Simulation summary

HgZr(AsO₄)₂ [C2/m] by r2SCAN shifted to the HSE06 gap -> refractive index at 589 nm (along b) 1.75, refractive index at 589 nm (nearly perpendicular to the ab plane) 1.79, refractive index at 589 nm (at 5° from a) 1.86
IrI₃ [R3̄] by r2SCAN+rVV10 shifted to the HSE06 gap -> refractive index at 589 nm (across c) 3.12, refractive index at 589 nm (along c) 2.87
K₇SrBi₂B₁₅O₃₀ [R32] by r2SCAN shifted to the HSE06 gap -> refractive index at 589 nm (across c) 1.61, refractive index at 589 nm (along c) 1.62
CaZnO₂ [Pnma] by r2SCAN shifted to the HSE06 gap -> refractive index at 589 nm (along a) 1.97, refractive index at 589 nm (along b) 1.96, refractive index at 589 nm (along c) 1.98
CaAl₂O₄ [P2₁] by r2SCAN shifted to the HSE06 gap -> refractive index at 589 nm (at 23° from c) 1.64, refractive index at 589 nm (along b) 1.65, refractive index at 589 nm (at 28° from a) 1.65 [measured: CaAl2O4 (P21/c): refractive index 1.643 (at 589 nm)]
Sr2ZnPdO5 [Cmc21] by r2SCAN shifted to the HSE06 gap -> refractive index at 589 nm (along a) 2.64, refractive index at 589 nm (along b) 2.45, refractive index at 589 nm (along c) 2.27
RbEuCl₃ [R3c] by r2SCAN+rVV10 shifted to the HSE06 gap -> refractive index at 589 nm (across c) 1.66, refractive index at 589 nm (along c) 1.65
NiFeSe₄ [P2₁/c] by r2SCAN shifted to the HSE06 gap -> refractive index at 589 nm (at 44° from a) 4.76, refractive index at 589 nm (along b) 4.95, refractive index at 589 nm (at 44° from c) 5.00
Mg₂FeNbO₆ [R3] by r2SCAN+U shifted to the HSE06 gap -> refractive index at 589 nm (across c) 2.18, refractive index at 589 nm (along c) 2.10
Pb2InBr5 [P21/c] by r2SCAN+rVV10 shifted to the HSE06 gap -> refractive index at 589 nm (along c) 2.53, refractive index at 589 nm (along b) 2.54, refractive index at 589 nm (along a) 2.59
Pb₂As₃O₆Cl [Pnma] by r2SCAN shifted to the HSE06 gap + SOC -> refractive index at 589 nm (along a) 2.15, refractive index at 589 nm (along b) 2.17, refractive index at 589 nm (along c) 2.15
Li(NH₃)Cl [Cmc2₁] by r2SCAN+rVV10 shifted to the HSE06 gap -> refractive index at 589 nm (along a) 1.57, refractive index at 589 nm (along b) 1.57, refractive index at 589 nm (along c) 1.55
LaBi₃Mn₄O₁₂ [Pm] by r2SCAN+U shifted to the HSE06 gap -> refractive index at 589 nm (along b) 2.78, refractive index at 589 nm (at 5° from c) 2.81, refractive index at 589 nm (nearly perpendicular to the bc plane) 3.00
montroseite VO(OH) by r2SCAN+U shifted to the HSE06 gap -> refractive index at 589 nm (along a) 2.22, refractive index at 589 nm (along b) 2.26, refractive index at 589 nm (along c) 2.42
RbKGa₂H₈ [R3̄] by r2SCAN shifted to the HSE06 gap -> refractive index at 589 nm (across c) 1.64, refractive index at 589 nm (along c) 1.63
Sr₂YGaS₅ [Cmc2₁] by r2SCAN shifted to the HSE06 gap -> refractive index at 589 nm (along a) 2.39, refractive index at 589 nm (along b) 2.33, refractive index at 589 nm (along c) 2.37